Sc3Rh3Ge2Si [P-62m] / r²SCAN / cell volume V 144.6 Å³ / number of atoms in the cell 9 / volume per atom 16.07 Å³
NbSCl [#186] / r2SCAN+rVV10 / cell volume V (6 atoms) 116.7 Å³ / volume per atom 19.45 Å³
LiTlS [#129] / GGA-PBEsol / cell volume V (6 atoms) 126.3 Å³ / volume per atom 21.05 Å³
NaRh3Ga2 [#191] / r²SCAN / cell volume V (Z = 1) 101.5 Å³ / volume per atom 16.91 Å³
LiCoSbO4 [P31m] / r2SCAN+U / cell volume V 256.8 Å³ / number of formula units Z 3
LiTaOsSi [F-43m] / r²SCAN / cell volume V (Z = 4) 220.5 Å³ / volume per atom 13.78 Å³
Cu2AuF6 [#15] / r2SCAN+U / cell volume V (Z = 4) 513.7 Å³
LaCo4Ga [#65] / r²SCAN / cell volume V (Z = 2) 185.4 Å³
Mn4Pd4BiSb3 [#215] / r²SCAN / cell volume V 243.4 Å³ / number of formula units Z 1
Ca2Ta2C3 [#12] / r²SCAN / cell volume V 213.4 Å³ / number of atoms in the cell 14
Ga3Al2P4As [#8] / GGA-PBEsol / cell volume V 414.6 Å³ / number of atoms in the cell 20
LaSc3As4Te4 [#6] / MACE-MPA-0 (machine-learned potential) / cell volume V (12 atoms) 292.6 Å³
GeSi3 [C2/m] / r²SCAN / cell volume V 331.8 Å³ / number of formula units Z 4 / volume per atom 20.74 Å³
ZrPb2O6 [#21] / GGA-PBE / cell volume V (18 atoms) 478.2 Å³
KPuVBr6 [#163] / r2SCAN+U / cell volume V (18 atoms) 637.6 Å³ / volume per atom 35.42 Å³
PuBr3·6H2O [P2/c] / r2SCAN+rVV10 / cell volume V 542.5 Å³ / number of atoms in the cell 44 / volume per atom 12.33 Å³
Hg3Sb2AsP3 [#8] / rVV10 / cell volume V 510.9 Å³ / number of atoms in the cell 18
SrAu4In [#216] / PET-OMat-S (machine-learned potential) / cell volume V 527.1 Å³ / number of formula units Z 4
Zr2TaFe6 [#164] / r²SCAN / cell volume V (18 atoms) 259.2 Å³
Ti3RuCN3 [#25] / GGA-PBEsol / cell volume V (Z = 1) 76.45 Å³
NH4BAsO4F [#9] / r2SCAN+rVV10 / cell volume V 443.0 Å³ / number of atoms in the cell 48
alpha-Zr2N2S / GGA-PBEsol / cell volume V 71.21 Å³ / number of atoms in the cell 5
Li6AsBi [P-6m2] / BEEF-vdW / cell volume V (Z = 1) 148.6 Å³
YLu2ScO6 [#1] / SevenNet-0 (machine-learned potential) / cell volume V 276.5 Å³ / number of atoms in the cell 20 / volume per atom 13.83 Å³
Ti2SnCN2 [#156] / MACE-MPA-0 (machine-learned potential) / cell volume V (6 atoms) 66.06 Å³
PdCuCoSn [#156] / LDA / cell volume V (4 atoms) 61.26 Å³
Mn4GaAl5 [#12] / r2SCAN+rVV10 / cell volume V (20 atoms) 299.9 Å³ / volume per atom 14.99 Å³
AuCuInGaTe4 [#82] / r2SCAN+rVV10+SOC / cell volume V (Z = 2) 473.7 Å³ / volume per atom 29.60 Å³
V2Ru3In [#164] / r²SCAN / cell volume V (6 atoms) 86.40 Å³
Ir3CuAl4 [#123] / HSE / cell volume V 106.0 Å³ / number of atoms in the cell 8
InGa4P4Sb [#160] / GGA-PBEsol / cell volume V (hexagonal axes, 30 atoms) 682.2 Å³
BaPtBiO6 [#149] / GGA-PBEsol / cell volume V 146.3 Å³ / number of atoms in the cell 9